Calculated properties

r2SCAN+rVV10 gives Co2Al2Si (P-3m1) a volume of the conventional unit cell of 63.01 Å³ and a number of formula units Z of 1. r2SCAN+rVV10 predicts that Rb2Sc6Te9 (P63/mcm) has a volume of the conventional unit cell of 1104 Å³ and a number of formula units Z of 2. DFT-PBEsol gives CaCo2As2 (I4/mmm) a volume of the conventional unit cell of 157.2 Å³, a number of formula units Z of 2 and a volume per atom of 15.72 Å³. DFT (LDA) predicts that CO2 (Cc) has a volume of the conventional unit cell (24 atoms) of 183.0 Å³ and a volume per atom of 7.625 Å³. DFT-PBE predicts that GaAl (R-3m) has a volume of the conventional unit cell (hexagonal axes) of 105.7 Å³ and a number of atoms in the cell of 6. EAM (force field) gives AgAl3 (I4/mmm) a volume of the conventional unit cell of 133.7 Å³ and a number of formula units Z of 2. DFT-r2SCAN predicts that HfGeBi (P4/nmm) has a volume of the conventional unit cell (6 atoms) of 131.6 Å³ and a volume per atom of 21.93 Å³. DFT-r2SCAN gives Ca2Ag2Si (Immm) a volume of the conventional unit cell (10 atoms) of 226.4 Å³. PET-MAD-S 1.6 (machine-learned potential) predicts that Au4Sc (I4/m) has a volume of the conventional unit cell of 179.5 Å³ and a number of atoms in the cell of 10. r2SCAN+rVV10 gives Ag2AuInBi2 (Cmcm) a volume of the conventional unit cell (24 atoms) of 581.8 Å³. DFT-r2SCAN predicts that AlPON2 (C2/c) has a volume of the conventional unit cell of 356.8 Å³, a number of formula units Z of 8 and a volume per atom of 8.920 Å³. r2SCAN+rVV10 gives Pb2HgO2I2 (C2/m) a volume of the conventional unit cell of 360.1 Å³ and a number of formula units Z of 2. DFT-r2SCAN gives Sr3Tb2Si3O12 (Ia-3d) a volume of the conventional unit cell (Z = 8) of 2136 Å³. r2SCAN+rVV10 predicts that Mg2SeS (R-3m) has a volume of the conventional unit cell (hexagonal axes) of 226.3 Å³ and a number of formula units Z of 3. PET-OMAD-S+D3(BJ) (machine-learned potential) predicts that ZrPtS4 (P-1) has a volume of the conventional unit cell of 451.0 Å³ and a number of atoms in the cell of 24. DFT-PBEsol gives SrPdSe2 (Cmcm) a volume of the conventional unit cell (Z = 4) of 404.0 Å³. r2SCAN+rVV10 gives La3AuGa2 (P4/mmm) a volume of the conventional unit cell (Z = 1) of 158.4 Å³. DFT-r2SCAN gives MnRuPdAl (F-43m) a volume of the conventional unit cell of 221.6 Å³ and a number of atoms in the cell of 16. vdW-DF-cx gives C15 CaAl2 (Fd-3m) a volume of the conventional unit cell of 506.6 Å³ and a number of atoms in the cell of 24. MS2 gives cubic Laves phase LuAl2 a volume of the conventional unit cell (24 atoms) of 454.6 Å³ and a volume per atom of 18.94 Å³. Tersoff (force field) gives Si-III a volume of the conventional unit cell of 293.3 Å³ and a number of atoms in the cell of 16. DFT-r2SCAN gives MgHf2Zn3 (P4/mmm) a volume of the conventional unit cell of 104.9 Å³ and a number of formula units Z of 1. PET-OMAD-S (machine-learned potential) predicts that CaZrP (P4/nmm) has a volume of the conventional unit cell (Z = 2) of 127.5 Å³. DFT-PBEsol gives Cd3Cu2O5 (Immm) a volume of the conventional unit cell of 235.5 Å³ and a number of formula units Z of 2. r2SCAN+rVV10 gives InGe2O6 (P-31m) a volume of the conventional unit cell of 95.49 Å³ and a number of atoms in the cell of 9. DFT-HSE06 predicts that CaNi2Cd (R-3m) has a volume of the conventional unit cell (hexagonal axes) of 235.4 Å³ and a number of formula units Z of 3. DFT-r2SCAN gives TlTi2F7 (Cmmm) a volume of the conventional unit cell of 273.2 Å³ and a number of atoms in the cell of 20. DFT-HSE06 predicts that In3Ga2Tl2P7 (R3m) has a volume of the conventional unit cell (hexagonal axes, Z = 3) of 1032 Å³. DFT-PBE gives orthorhombic tridymite (SiO2) (C2221) a volume of the conventional unit cell of 377.1 Å³ and a number of atoms in the cell of 24. DFT-r2SCAN predicts that Re3Ni3B2P (P-62m) has a volume of the conventional unit cell of 95.13 Å³ and a number of atoms in the cell of 9. DFT-PBEsol gives Na3RbK2Bi2 (P3m1) a volume of the conventional unit cell (8 atoms) of 309.6 Å³. DFT-PBEsol predicts that S (Pm-3m) has a volume of the conventional unit cell (1 atom) of 16.44 Å³ and a volume per atom of 16.44 Å³.